* La₈SbAs₃Te₄ [R3̄m]: r2SCAN+rVV10 occupied Te 5s band centre relative to E_F -11.95 eV, 5p orbital population per Te atom (occupied states) 4.4, occupied Te 5p band centre relative to E_F -3.69 eV
* Ce₃K₃GeS₈ [R3̄m]: r2SCAN+rVV10 occupied Ge 4s band centre relative to E_F -6.06 eV, 4p orbital population per Ge atom (occupied states) 1.7, 3p orbital population per S atom (occupied states) 4.7, occupied S 3p band centre relative to E_F -2.43 eV
* hafnium silicon telluride (HfSiTe) [P4/nmm]: r2SCAN+rVV10 occupied Te 5p band centre relative to E_F -3.14 eV
* AgGe₅Te₆ [C2/m]: r2SCAN+rVV10 occupied Te 5s band centre relative to E_F -11.32 eV, 5p orbital population per Te atom (occupied states) 4.2, occupied Te 5p band centre relative to E_F -2.97 eV